DFT results

DFT (PBE) gives HfNbZrTiO8 in I-4 a conventional cell volume (24 atoms) of 266.9 Å³.
r2SCAN+U gives RaMn$_{2}$ThO$_{6}$ in P4/mmm, No. 123 a unit-cell volume (Z = 1) of 125.5 Å³.
r2SCAN meta-GGA gives LaHfNO$_{2}$ in Imma, No. 74 a unit cell volume of 277.9 Å³ and a number of atoms in the cell of 20.
HSE06+D3(BJ) predicts that WSnS4 in P-6m2 has a cell volume V of 113.1 Å³ and a number of formula units Z of 1.
r2SCAN meta-GGA gives CsGeBi in P6$_{3}$mc, No. 186 a cell volume of 233.1 Å³ and a number of formula units Z of 2.
PBE+U predicts that Li$_{2}$NiV$_{2}$O$_{7}$ in P2$_{1}$, No. 4 has a conventional cell volume (24 atoms) of 378.5 Å³ and a volume per atom of 15.77 Å³.
PET-OMat-S (machine-learned potential) predicts that PbHgSeTe in P4mm, No. 99 has a unit cell volume (8 atoms) of 245.0 Å³ and a volume per atom of 30.63 Å³.
r2SCAN meta-GGA predicts that Cu$_{4}$As in I4/m, No. 87 has a cell volume V of 125.3 Å³ and a number of atoms in the cell of 10.
r2SCAN meta-GGA gives RbK2H2F in I4/mmm a unit cell volume (Z = 2) of 268.2 Å³.
EAM (force field) predicts that CoNi$_{3}$Ag$_{4}$Cu$_{8}$ in P3m1, No. 156 has a unit cell volume (16 atoms) of 213.1 Å³.
DFT (PBEsol) gives Cd$_{5}$STe$_{4}$ in R3m, No. 160 a unit cell volume (hexagonal axes) of 971.5 Å³, a number of formula units Z of 3 and a volume per atom of 32.38 Å³.
DFT (PBEsol) predicts that GaSe in Pnnm, No. 58 has a cell volume (8 atoms) of 206.0 Å³.
HSE06 hybrid DFT predicts that wurtz-stannite Cu$_{2}$MgSiS$_{4}$ has a unit cell volume (Z = 2) of 303.7 Å³ and a volume per atom of 18.98 Å³.
DFT (PBE) predicts that Ga$_{3}$AlO$_{6}$ in Cm, No. 8 has a volume of the unit cell of 212.0 Å³ and a number of formula units Z of 2.
r2SCAN meta-GGA predicts that Ge3VO7(OH) in Pm has a unit cell volume of 117.4 Å³ and a number of formula units Z of 1.
WC predicts that cubic BaZrO3 in Pm-3m has a cell volume (5 atoms) of 73.42 Å³.
SCAN0 predicts that wurtzite BeS in P6$_{3}$mc, No. 186 has a unit cell volume of 56.96 Å³ and a number of formula units Z of 2.
MACE-MPA-0 (machine-learned potential) predicts that Np$_{2}$Pt$_{2}$In in P4/mbm, No. 127 (remark: not the ground state) has a unit-cell volume of 225.4 Å³ and a number of atoms in the cell of 10.
DFT (PBEsol) predicts that Sr$_{3}$HfSnO$_{7}$ in I4mm, No. 107 has a volume of the unit cell of 344.2 Å³ and a number of formula units Z of 2.
r2SCAN meta-GGA predicts that HfAg3 in Pm-3m has a volume of the conventional unit cell of 74.10 Å³ and a number of atoms in the cell of 4.
r2SCAN meta-GGA gives Hf3Ti3GeSi2 in P-62m a conventional cell volume of 155.6 Å³ and a number of formula units Z of 1.
r2SCAN+U predicts that CuMgCoO$_{3}$ in C2, No. 5 has a cell volume V of 230.2 Å³ and a number of formula units Z of 4.
r2SCAN meta-GGA predicts that Sc$_{2}$AsS in R$\bar{3}$m, No. 166 has a unit-cell volume (hexagonal axes, Z = 3) of 229.6 Å³ and a volume per atom of 19.13 Å³.
r2SCAN meta-GGA predicts that CaNiRu2B2 in Cmmm has a cell volume (Z = 2) of 148.7 Å³.
r2SCANh predicts that Ba$_{2}$VO$_{4}$ in P2$_{1}$/c, No. 14 has a cell volume of 482.2 Å³, a number of formula units Z of 4 and a volume per atom of 17.22 Å³.
MACE-MPA-0 (machine-learned potential) gives Os$_{4}$HgPb in P$\bar{6}$m2, No. 187 a volume of the unit cell of 100.0 Å³ and a number of formula units Z of 1.
HSE06 hybrid DFT predicts that Zr$_{3}$W$_{2}$ in I4/mmm, No. 139 has a conventional cell volume (Z = 2) of 199.8 Å³ and a volume per atom of 19.98 Å³.
DFT (PBEsol) predicts that RbAuH$_{3}$ in I4/mmm, No. 139 has a unit cell volume of 302.8 Å³, a number of atoms in the cell of 20 and a volume per atom of 15.14 Å³.
DFT-LDA gives SiGe$_{3}$ in P$\bar{4}$m2, No. 115 a unit-cell volume of 84.77 Å³, a number of formula units Z of 1 and a volume per atom of 21.19 Å³.
r2SCAN meta-GGA predicts that LaAu$_{3}$ in P6$_{3}$/mmc, No. 194 has a conventional cell volume of 181.7 Å³ and a number of formula units Z of 2.
r2SCAN meta-GGA predicts that DyMgCu in P$\bar{6}$2m, No. 189 has a cell volume V (Z = 3) of 189.0 Å³.
r2SCAN meta-GGA gives TiV$_{2}$H$_{4}$ in I4/mmm, No. 139 a volume of the unit cell of 105.1 Å³ and a number of atoms in the cell of 14.